Calculated properties

DFT-r2SCAN gives SrLaRu2O6 (space group I4/mmm) a conventional cell volume of 494.8 Å³ and a number of formula units Z of 4.
OFR2 gives Ti2Al2C3 (space group C2/m) a conventional cell volume (14 atoms) of 157.6 Å³.
r²SCAN+rVV10 predicts that HoZnPO (space group R-3m) has a conventional cell volume (hexagonal axes) of 383.5 Å³ and a number of atoms in the cell of 24.
DFT-PBEsol predicts that IrCo2Si3 (space group P4/mmm) has a conventional cell volume (6 atoms) of 67.84 Å³ and a volume per atom of 11.31 Å³.